According to DFT-PBE, ErMgNi₄ in F-43m has a volume of the unit cell of 339.6 Å³ and a number of formula units Z of 4. According to r2SCAN+rVV10, Mg2Pt5Si3 in P4/mbm has a volume of the unit cell (20 atoms) of 306.2 Å³. At the DFT-r2SCAN level, NaIrGe in I-42m shows a volume of the unit cell (24 atoms) of 448.3 Å³. At the rev-vdW-DF2 level, Sn₂AsF in Pmn2₁ shows a volume of the unit cell of 203.0 Å³, a number of atoms in the cell of 8 and a volume per atom of 25.37 Å³. At the r2SCAN+rVV10 level, FeIn36Te18Se17 in P3m1 shows a volume of the unit cell of 2287 Å³ and a number of formula units Z of 1. According to DFT-PBEsol, Fe₂Zn₂OSe₃ in C222 has a volume of the unit cell (16 atoms) of 288.8 Å³ and a volume per atom of 18.05 Å³. According to r2SCAN+rVV10, Ge₃Te₂Cl₂ in R-3m has a volume of the unit cell (hexagonal axes) of 545.8 Å³, a number of formula units Z of 3 and a volume per atom of 25.99 Å³. According to revPBE, nickel has a volume of the unit cell of 44.46 Å³ and a number of atoms in the cell of 4.